First-principles data

r²SCAN+rVV10 gives orthorhombic Sr₅AuAs₂O (space group Cmc2₁, orthorhombic) a spontaneous magnetization of 0.019 T and a degree of spin polarisation at the Fermi energy of 23 %. r²SCAN predicts that tetragonal Co₂Pt₄CuAu (space group P4mm, tetragonal) has a spontaneous magnetization of 0.54 T and a degree of spin polarisation at the Fermi energy of -53 %. r²SCAN predicts that cubic TaRuRhIn (space group F4̄3m, cubic) has a spontaneous magnetization of 0.17 T and a degree of spin polarisation at the Fermi energy of 49 %. r²SCAN predicts that monoclinic Ca₃CeNp₂P₆ (space group C2/m, monoclinic) has a spontaneous magnetization of 0.24 T.